First-principles data

* CaC2-type BaC2: optB86b-vdW conventional cell volume (Z = 2) 135.2 Å³